Simulation summary

We ran r²SCAN+rVV10 on a random alloy of Hg0.733Ge0.267Te in F-43m (remark: The cell didn't keep the structure that is given, since its atoms moved up to 1.0 Å from their sites and it was strained by 5%, so its values are those of a distorted form) and found that its ⟨Hg–Te⟩ bond length is 2.86 angstrom and its ⟨Ge–Te⟩ bond length is 2.87 angstrom.